DFT results

crystal  space group  case  theory  maximum power factor divided by relaxation time at 300 K [×10¹⁰ W/(m K² s)]  maximum power factor divided by relaxation time at 600 K [×10¹⁰ W/(m K² s)]  maximum power factor divided by relaxation time at 900 K [×10¹⁰ W/(m K² s)]
AgNa3S2  Ibam  p-type transport  r2SCAN+SOC  13  21  25